Computed values

At the PBEsol+DMFT at 600 K level, inverse spinel nickel gallium oxide (Imma) shows a magnetic-ion share of the DOS at whichever edge of that gap has the smaller share of 0.0 %.

At the HSE06 level, anti-Ruddlesden-Popper Ca4Sb2O shows a calculated smallest direct band-gap energy Eg,dir of 1.86 eV, a crystallographic density Dx of 3.88 g cm⁻³ and a ΔE vs. competing phases of -66 meV atom⁻¹.

At the r2SCAN level, Li2AlSn (P4/mmm) shows a net spin moment of 0.0 μ_B/atom.

According to PBEsol, Ga3NPAs (P3m1) has a lattice constant a of 3.688 angstrom and a unit-cell edge length c of 9.118 angstrom.

At the PBEsol, fully quasi-harmonic level, LuThPd2 (Amm2) shows a mean linear thermal expansion coefficient at room temperature (full QHA, PBEsol) of 10.0 10⁻⁶/K.

According to HSE06, with the vacuum from r²SCAN+rVV10, a (010) slab of LiInF4 (Pbcn) (against: InP) has a surface HSE06-calculated ionization energy (IE) of 10.62 eV and a surface electron affinity (EA) from the HSE06 hybrid functional of 3.93 eV.

According to LAK, MgO (Fm-3m) (+0.8% uniaxial strain along [001]) has a hole effective mass mh* harmonically averaged over directions of 0.915 m₀, an E_strain of 0.422 meV atom⁻¹ and a longitudinal stress in uniaxial tension (+) or compression (−) of 2.035 GPa.

In the lab, LiCl (Fm-3m) at ambient pressure shows a shear modulus of 19.3 GPa. In the lab, LiCl (NaCl structure, Fm-3m) at ambient pressure shows a Young's modulus of 47.97 GPa (polycrystal, 298 K, Voigt-Reuss-Hill average of single-crystal constants, from single-crystal elastic constants) and a C44 of 24.6 GPa (single crystal, 298 K, adiabatic, ultrasonic). In the lab, LiCl (rock salt, Fm-3m) at ambient pressure shows a C12 of 22.6 GPa (single crystal). In the lab, LiCl (rock-salt, Fm-3m) at ambient pressure shows a C11 of 49.4 GPa (single crystal, 298 K). According to PBE, B1 lithium chloride (5 GPa) has a Voigt–Reuss–Hill shear modulus of 30.92 GPa, an isotropic Young's modulus in the Voigt–Reuss–Hill (VRH) scheme of 77.43 GPa, a single-crystal elastic constant C11 of 94.25 GPa, a single-crystal elastic constant C12 of 30.94 GPa and a single-crystal elastic constant C44 of 30.44 GPa.

According to r²SCAN+D3(BJ)-ATM, InGaAsSb (R3m) has a volume per atom of 28 Å^3/atom.

According to PBE, AgCuAl2 (P4/mmm) has a minimum optical phonon frequency ω_min at the Γ point (imaginary modes negative) of 59.06 cm^-1.

At the PBE+D3(BJ) level, an atomically thin sheet of ZrSnS2Se2 (Cm) (1 monolayer) shows a cleavage energy Ecl of 0.4 J/m^2.

According to PBEsol, quasi-harmonic to first order, SmB2C2 (P4/mbm) has a direction-averaged linear CTE at room temperature from PBEsol of 5.9 10⁻⁶/K, a DFT-PBEsol average linear TEC in the range 300–1000 K of 7.3 10⁻⁶/K and a mode-averaged Grüneisen parameter at room temperature calculated with the PBEsol functional of 1.22.